1. monoclinic SrLaYF$_8$ (strontium lanthanum yttrium fluoride) [C2, #5]: vdW-DF-cx (remark: doubtful: the cell and its end members may not have kept one structure) ΔH$_{mix}$ relative to SrY$_2$F$_8$ (C2/m) and SrLa$_2$F$_8$ (C2/m) 9.294 meV per atom